DFT results

DFT-PBEsol predicts that PtGaAlCu₆O₈ (space group F4̄3m, No. 216) has a unit-cell volume (Z = 4) of 828.4 Å³.
DFT-r2SCAN predicts that Al₄AgPt₂Ir (space group Pmmm, No. 47) has a conventional cell volume of 116.1 Å³ and a number of formula units Z of 1.
DFT-HSE06 predicts that AlLaTeO₆ (space group P312, No. 149) has a cell volume V (Z = 1) of 116.0 Å³ and a volume per atom of 12.89 Å³.
DFT-r2SCAN gives chromium(II) sulfide (CrS) (space group P4/nmm, No. 129) a unit-cell volume of 191.9 Å³, a number of atoms in the cell of 4 and a volume per atom of 47.98 Å³.